First-principles data

compound  space group  method  result
AlBr2I  C2/m, no. 12  rev-vdW-DF2  unit cell volume (Z = 4) 477.3 Å³
wulfenite (PbMoO4)  I41/a  PET-OMat-S (machine-learned potential)  volume of the unit cell (24 atoms) 372.3 Å³
K3CoSn4  Pmmn, no. 59  DFT-r2SCAN  volume of the unit cell (16 atoms) 569.1 Å³
Cu6SnWSe7S  R3m  PET-MAD-S 1.6 (machine-learned potential)  unit-cell volume (hexagonal axes, 48 atoms) 1053 Å³; volume per atom 21.93 Å³
YMnGa  P-62m, no. 189  DFT-PBE  unit cell volume 180.8 Å³; number of formula units Z 3
Mg4SnSb  P4/mmm, no. 123  revTPSS  unit-cell volume (6 atoms) 157.4 Å³
Ca3Mg45N32  R3, no. 146  r2SCANh  unit-cell volume (hexagonal axes) 3007 Å³; number of atoms in the cell 240
KSn2VF8  P-1  r2SCAN+U+rVV10  unit cell volume 185.9 Å³; number of atoms in the cell 12; volume per atom 15.49 Å³